DFT results

Compound; Space group; Functional; Result
monoclinic HgRu2Ce6; No. 12; DFT-r2SCAN; "number of electrons in occupied 5d states per Ce atom 2.5; occupied Ce 5d band center relative to the Fermi level -1.75 eV; number of electrons in occupied 4f states per Ce atom 1.1; occupied Ce 4f band center relative to the Fermi level -0.72 eV; number of electrons in occupied 4d states per Ru atom 7.1; occupied Ru 4d band center relative to the Fermi level -2.68 eV"
rhombohedral YLa3Te6; No. 148; r2SCAN+rVV10; "number of electrons in occupied 5p states per Te atom 4.6; centre of gravity of the occupied Te 5p states with respect to the top of the valence band -1.81 eV"
trigonal GaFe2Ba3O9; No. 164; r2SCAN+U; "number of electrons in occupied 5p states per Ba atom 5.9; occupied Ba 5p band center relative to the Fermi level -9.72 eV; number of electrons in occupied 3d states per Fe atom 5.7; occupied Fe 3d band center relative to the Fermi level -5.64 eV; number of electrons in occupied 4s states per Ga atom 0.5; occupied Ga 4s band center relative to the Fermi level -6.24 eV"
tetragonal ZnPd3Hf2; No. 99; DFT-r2SCAN; "number of electrons in occupied 5d states per Hf atom 3.0; occupied Hf 5d band center relative to the Fermi level -2.79 eV; number of electrons in occupied 4d states per Pd atom 9.2; occupied Pd 4d band center relative to the Fermi level -3.65 eV; number of electrons in occupied 3d states per Zn atom 9.9; occupied Zn 3d band center relative to the Fermi level -7.65 eV"